When MoMnC in Fdd2 is calculated with r²SCAN, the largest atomic moment is 2.89 μB, the magnetisation is 0.00 T, the size of the spin polarisation at Fermi level is 0.00 % and the lead of parallel spins over the best other order is -43 meV per magnetic atom.

We ran r²SCAN on Sc3MgIn2 in C2/m and found that its largest atomic moment is 0.29 μB, its magnetisation is 0.00 T, its size of the spin polarisation at Fermi level is 0.00 % and its lead of parallel spins over the best other order is -5 meV per magnetic atom.